Computed values

Within r2SCAN meta-GGA, V in P63/mmc is found to have a V 3d PDOS per atom integrated over occupied states of 4.0 and a centre of gravity of the occupied V 3d states with respect to the Fermi energy of -1.28 eV.